HSEsol+SOC run on rhombohedral GeMg2O5Zn2 in R3m, No. 160 finished: unit cell volume (hexagonal axes) = 369.8 Å³, number of atoms in the cell = 30
r2SCAN meta-GGA run on orthorhombic SiZnZr in Pnma, No. 62 finished: unit cell volume (Z = 4) = 195.5 Å³